Simulation summary

CmFe2AsN (space group Cmcm) by DFT-r2SCAN => ΔE_f with SOC -0.712 eV per atom, Fermi-level density of states g(E_F) in the presence of SOC 0.40 per eV per atom